{"formula": "HF with trifluoroacetic acid, 120 °C, 10000 Pa", "xc": "B3LYP-D3(BJ) saddle energies with OrbMol vibrations in Eyring rates", "remark": "the pressure is the additive's, beside 1,000 Pa of HF", "proportion of the nitride etch rate attributable to the co-reactant": 1, "log₁₀ of the selectivity S for nitride": 8.67}